DFT results

formula & symmetry & method & ω$_{p}$ [eV] & root-mean-square Fermi velocity [×10⁵ m/s] & ρ$_{0λ}$ product [×10⁻¹⁶ Ω m²] & ħω_p,min [eV] & largest principal value of ω$_{p}$ [eV] & resistivity × MFP along the best axis [×10⁻¹⁶ Ω m²] \\
\hline
Ti2CAs & R3m & DFT (r2SCAN) & 4.57 & 4.10 & 9.99 & 4.34 & 4.99 & 8.21 \\